Calculated properties

Calculations on the (1-11) surface plane of LiMoOCl2F3 (No. 2) with r2SCAN+rVV10 yield a γ_surf of 0.26 J m-2.
With r²SCAN, we obtain for the (10-10) surface plane of Al4SnC4 (No. 186) a γ_surf of 1.65 J m-2.
Calculations on the (001) surface plane of ScCo2B2 (No. 139) (non-spin-polarized) with r²SCAN yield a γ_surf of 2.32 J m-2.
Calculations on the (10-1) surface plane of Ca2Al3O6F (No. 2) with r2SCAN+rVV10 yield a γ_surf of 1.01 J m-2.